r2SCAN+rVV10 gives C16H10N4 [P-1] a ⟨q_Bader⟩(C) of 0.25 e, a ⟨q_Bader⟩(H) of 0.14 e and a ⟨q_Bader⟩(N) of -1.35 e.

r2SCAN predicts that LiBC4N4 (lithium tetracyanoborate) [P-43m, #215] has a ⟨q_Bader⟩(Li) of 0.91 e, a ⟨q_Bader⟩(B) of 2.13 e, a ⟨q_Bader⟩(C) of 0.60 e and a ⟨q_Bader⟩(N) of -1.36 e.

r2SCAN+U predicts that MnCaO2 [R-3m, #166] has a ⟨q_Bader⟩(Ca) of 1.51 e, a ⟨q_Bader⟩(Mn) of 1.47 e and a ⟨q_Bader⟩(O) of -1.49 e.

r2SCAN+rVV10 predicts that PtBaBr5 [C2/c, #15] has a ⟨q_Bader⟩(Ba) of 1.60 e, a ⟨q_Bader⟩(Pt) of 0.51 e and a ⟨q_Bader⟩(Br) of -0.42 e.

r2SCAN predicts that Rh4Dy3Ge13 [Pm-3n, #223] has a ⟨q_Bader⟩(Dy) of 1.63 e, a ⟨q_Bader⟩(Rh) of -0.85 e and a ⟨q_Bader⟩(Ge) of -0.11 e.

r2SCAN gives Cr2S3 (chromium(III) sulfide) [P-1, #2] a ⟨q_Bader⟩(Cr) of 1.39 e and a ⟨q_Bader⟩(S) of -0.93 e.

r2SCAN+U predicts that Cs2Np2PO4F7 [P2_1/c, #14] has a ⟨q_Bader⟩(Cs) of 0.93 e, a ⟨q_Bader⟩(Np) of 2.83 e, a ⟨q_Bader⟩(P) of 3.88 e, a ⟨q_Bader⟩(O) of -1.51 e and a ⟨q_Bader⟩(F) of -0.76 e.

r2SCAN gives ZrNiBC [P4/nmm] a ⟨q_Bader⟩(Zr) of 2.00 e, a ⟨q_Bader⟩(Ni) of -0.17 e, a ⟨q_Bader⟩(B) of 0.41 e and a ⟨q_Bader⟩(C) of -2.25 e.

r2SCAN+rVV10 gives C8H3BrO4Zn [P2_1/c, #14] a ⟨q_Bader⟩(Zn) of 1.42 e, a ⟨q_Bader⟩(H) of 0.09 e, a ⟨q_Bader⟩(C) of 0.43 e, a ⟨q_Bader⟩(O) of -1.26 e and a ⟨q_Bader⟩(Br) of -0.04 e.

r2SCAN gives Mg8Y3Ca [P3m1, #156] a ⟨q_Bader⟩(Ca) of 1.26 e and a ⟨q_Bader⟩(Y) of 1.12 e.

r2SCAN+rVV10 predicts that Sc3Te3Se [I4_132, #214] has a ⟨q_Bader⟩(Sc) of 1.65 e, a ⟨q_Bader⟩(Te) of -1.15 e and a ⟨q_Bader⟩(Se) of -1.50 e.

r2SCAN+U predicts that ordered Ba0.5Ca0.5Fe2O4 [P-31m, #162] has a ⟨q_Bader⟩(Ba) of 1.62 e, a ⟨q_Bader⟩(Ca) of 1.63 e, a ⟨q_Bader⟩(Fe) of 1.77 e and a ⟨q_Bader⟩(O) of -1.29 e.

r2SCAN+U gives Fe2Li6O7 [P-1, #2] a ⟨q_Bader⟩(Li) of 0.89 e, a ⟨q_Bader⟩(Fe) of 1.91 e and a ⟨q_Bader⟩(O) of -1.31 e.

r2SCAN gives In3Rh4Mg [I4/mmm, #139] a ⟨q_Bader⟩(Mg) of 1.61 e, a ⟨q_Bader⟩(Rh) of -0.87 e and a ⟨q_Bader⟩(In) of 0.63 e.

r2SCAN gives Rh7Tm4Ge6 [Im-3m, #229] a ⟨q_Bader⟩(Tm) of 1.71 e, a ⟨q_Bader⟩(Rh) of -0.77 e and a ⟨q_Bader⟩(Ge) of -0.24 e.

r2SCAN+rVV10 predicts that URbSeS [R3m, #160] has a ⟨q_Bader⟩(Rb) of 0.79 e, a ⟨q_Bader⟩(U) of 1.86 e, a ⟨q_Bader⟩(Se) of -1.28 e and a ⟨q_Bader⟩(S) of -1.37 e.

r2SCAN+rVV10 predicts that PdAgCl6 [C2/c, #15] has a ⟨q_Bader⟩(Ag) of 0.85 e, a ⟨q_Bader⟩(Pd) of 1.04 e and a ⟨q_Bader⟩(Cl) of -0.31 e.

r2SCAN+rVV10 predicts that Rb2CsGe2I7 [C2/m, #12] has a ⟨q_Bader⟩(Cs) of 0.85 e, a ⟨q_Bader⟩(Rb) of 0.85 e, a ⟨q_Bader⟩(Ge) of 0.73 e and a ⟨q_Bader⟩(I) of -0.57 e.

r2SCAN+rVV10 predicts that LuYTe3 [C2] has a ⟨q_Bader⟩(Lu) of 1.80 e, a ⟨q_Bader⟩(Y) of 1.86 e and a ⟨q_Bader⟩(Te) of -1.22 e.

r2SCAN gives Ti2Nb3Si4 [P21/c] a ⟨q_Bader⟩(Ti) of 1.33 e, a ⟨q_Bader⟩(Nb) of 0.76 e and a ⟨q_Bader⟩(Si) of -1.24 e.

r2SCAN+U predicts that FeBaF6 [I4/mmm, #139] has a ⟨q_Bader⟩(Ba) of 1.79 e, a ⟨q_Bader⟩(Fe) of 2.27 e and a ⟨q_Bader⟩(F) of -0.68 e.

r2SCAN gives Co5Fe3 [Fmmm, #69] a ⟨q_Bader⟩(Fe) of 0.18 e and a ⟨q_Bader⟩(Co) of -0.11 e.

r2SCAN gives SrZn3Al [I4mm] a ⟨q_Bader⟩(Sr) of 1.36 e, a ⟨q_Bader⟩(Zn) of -0.58 e and a ⟨q_Bader⟩(Al) of 0.39 e.

r2SCAN predicts that Al23Ni6Y4 [C2/m, #12] has a ⟨q_Bader⟩(Y) of 1.48 e, a ⟨q_Bader⟩(Ni) of -3.84 e and a ⟨q_Bader⟩(Al) of 0.75 e.

r2SCAN gives Al2RhTa [P4/mmm, #123] a ⟨q_Bader⟩(Ta) of -0.28 e, a ⟨q_Bader⟩(Rh) of -2.46 e and a ⟨q_Bader⟩(Al) of 1.37 e.

r2SCAN predicts that IrNi2Cr [Pmm2, #25] has a ⟨q_Bader⟩(Cr) of 0.91 e, a ⟨q_Bader⟩(Ni) of -0.07 e and a ⟨q_Bader⟩(Ir) of -0.76 e.

r2SCAN predicts that SnCo2Y2 [C2/c, #15] has a ⟨q_Bader⟩(Y) of 1.55 e, a ⟨q_Bader⟩(Co) of -1.05 e and a ⟨q_Bader⟩(Sn) of -0.99 e.

r2SCAN gives AuAg2IrBa8 [P2/m, #10] a ⟨q_Bader⟩(Ba) of 0.89 e, a ⟨q_Bader⟩(Ir) of -2.23 e, a ⟨q_Bader⟩(Ag) of -1.59 e and a ⟨q_Bader⟩(Au) of -1.74 e.

r2SCAN predicts that K3Pd3P2 [R-3m] has a ⟨q_Bader⟩(K) of 0.76 e, a ⟨q_Bader⟩(Pd) of -0.27 e and a ⟨q_Bader⟩(P) of -0.74 e.

r2SCAN predicts that Sc2CoSi3 [Cm] has a ⟨q_Bader⟩(Sc) of 1.51 e, a ⟨q_Bader⟩(Co) of -1.07 e and a ⟨q_Bader⟩(Si) of -0.65 e.

r2SCAN+rVV10 gives Ca2RhP [R3m] a ⟨q_Bader⟩(Ca) of 1.02 e, a ⟨q_Bader⟩(Rh) of -1.05 e and a ⟨q_Bader⟩(P) of -0.98 e.

r2SCAN predicts that In8MgSr2 [P4/mmm, #123] has a ⟨q_Bader⟩(Sr) of 1.26 e, a ⟨q_Bader⟩(Mg) of 1.47 e and a ⟨q_Bader⟩(In) of -0.50 e.